Computed values

r²SCAN run on Ca2RhPt3Si4 in P-4m2 finished: unit cell volume = 170.4 Å³, number of atoms in the cell = 10, volume per atom = 17.04 Å³
LDA run on zinc-blende InP in F-43m finished: unit-cell volume (8 atoms) = 199.2 Å³, volume per atom = 24.90 Å³
r2SCAN+rVV10 run on C15H13Br2MnN3 in P-1 finished: unit cell volume = 752.1 Å³, number of formula units Z = 2
GGA-PBE run on SrNbO3 in Imma finished: conventional cell volume = 266.9 Å³, number of atoms in the cell = 20, volume per atom = 13.34 Å³
r2SCAN+rVV10 run on PbSbTe3 in P2_1/m finished: conventional cell volume = 329.2 Å³, number of atoms in the cell = 10
GGA-PBEsol run on Ag3VO4 in C2/c finished: unit-cell volume = 448.6 Å³, number of formula units Z = 4
r²SCAN run on NaBa2LuO2(O2)2 in C2 finished: unit cell volume = 310.0 Å³, number of atoms in the cell = 20, volume per atom = 15.50 Å³
LDA run on Ni2PtCuAl2 in P-4m2 finished: unit-cell volume (Z = 1) = 87.81 Å³
PET-OMat-S+D3(BJ) (machine-learned potential) run on CrVO4-type indium orthophosphate finished: unit-cell volume = 295.9 Å³, number of atoms in the cell = 24
rSCAN run on Hf3TiRh4P4 in P-43m finished: conventional cell volume = 202.5 Å³, number of atoms in the cell = 12
GGA-PBE run on CuAu-I-type MnRh finished: conventional cell volume (2 atoms) = 26.70 Å³
r²SCAN run on Ti5Nb2Mo4 in P-1 finished: unit-cell volume = 181.9 Å³, number of formula units Z = 1
GGA-PBE run on stannic sulfide (SnS2) in Fd-3m finished: unit cell volume = 1175 Å³, number of formula units Z = 16
MACE-MPA-0 (machine-learned potential) run on Fe2Co3Ga in P-3m1 finished: unit-cell volume = 141.3 Å³, number of atoms in the cell = 12, volume per atom = 11.77 Å³
HSE run on YInGa in P3m1 (remark: doubtful: it relaxed to a cell whose proportions differ from the given one's by over 8%) finished: unit cell volume (3 atoms) = 69.95 Å³
r²SCAN run on KCdInCl6 in P312 finished: unit cell volume (9 atoms) = 265.3 Å³